Calculated properties

According to DFT (r2SCAN), MnCu₃ (Pm3̄m) has an unscreened Drude plasma energy of 5.89 eV, an energy of the lowest plasmon mode of 10.99 eV, a solar absorptance α_s (opaque) of 33 %, a visible light transmission (VLT) through a 10 nm film of 24 % and a ⟨ε_2^inter⟩ (800–2500 nm) of 28.
At the hybrid DFT (HSE06) level, stannite Cu₂CdSiTe₄ (I4̄2m) (+0.5% biaxial strain in the (001) plane) shows a lowest zone-center optical phonon frequency (negative if imaginary) of 45.12 cm⁻¹.
At the DFT (r2SCAN) level, Fe3Ni12Pd (P4/mmm) shows an enthalpy of formation of -0.09 eV per atom.
At the DFT (r2SCAN) level, Rb₃Ca₂H₇ (I4/mmm) shows a ΔE_hull of 6 meV per atom, a cohesive energy (E_coh) of 2.36 eV per atom and a ρ of 2.37 g/cm3.
At the DFT (r2SCAN) level, Er₃Ru₄Ge₁₃ (Pm3̄n) shows a bulk modulus B_0 of 122 GPa.
According to DFT (r2SCAN), ZrTi2Cu (Immm) has a calculated bandgap of 0.00 eV.
At the r2SCAN+rVV10 level, SrZn (P6₃/mmc) shows an ε′(633 nm) of -11 and an optical dielectric constant (imaginary part, 633 nm) of 8.1.
At the DFT (r2SCAN) level, Ni3In2S2 (R-3m) shows a magnitude of the S quadrupole coupling constant of 4.78 MHz and a highest ν_NQR(S) of 2.39 MHz.
According to vdW-DF2, rock-salt YbSe (Fm-3m) has a polycrystalline shear modulus G of 33.6 GPa, a polycrystalline elastic modulus E of 80.7 GPa, a ν_iso of 0.199, an elastic tensor component C11 of 109 GPa, an elastic tensor component C12 of 12.8 GPa and an elastic tensor component C13 of 12.8 GPa.
At the r2SCANh level, BaCu2Te2 (Pnma) shows a calculated bandgap of 1.34 eV.
At the r2SCAN+rVV10 shifted to the HSE06 gap level, SrLaBr₅ (P2₁/m) shows an energy at which direct absorption first reaches 1 per micrometre of 4.40 eV, a calculated blueshift of the absorption onset from the bandgap of 0.32 eV, an energy at which direct absorption first reaches 10 per micrometre of 4.97 eV, a direct absorption coefficient at 589 nm of 0.00 per μm and a maximum theoretical PV efficiency for a 0.5-micrometer-thick absorber (direct absorption only) of 0.0 %.
According to DFT (r2SCAN), Bi₂Mg₄O₉ (P3̄c1) has an enthalpy of formation of -2.04 eV per atom.